Calculated properties

compound; space group; case; method; remark; result
Sn4AsTe3; P4/mmm; -; r2SCAN+rVV10; -; "R(450 nm) 73 %; R(550 nm) 74 %; R(633 nm) 77 %; R(650 nm) 76 %"
HfO2 (hafnium dioxide); -; Vac_{Hf}-mediated Zr_{Hf} diffusion, polar orthorhombic, -4 charge state; r2SCAN; "The r2SCAN search in 96 sites also met a path whose top is at only about 2.3 eV; this method missed its lab check"; migration energy within the (0 1 0) plane 2.77 eV
Na3PO4 (tribasic sodium phosphate); Pmn2_1; -; r2SCAN; -; "high-frequency dielectric constant 2.17; lowest Γ-point optical vibrational wavenumber 76 cm^-1; frequency of the highest optical mode at the Γ point (LO–TO splitting included) 1101 cm^-1; average frequency of the IR-active modes 268 cm^-1"
VMoPt4; Pmmm; -; PET-MAD-S 1.6 (machine-learned potential); -; lowest zone-center optical phonon frequency (negative if imaginary) 73.98 cm^-1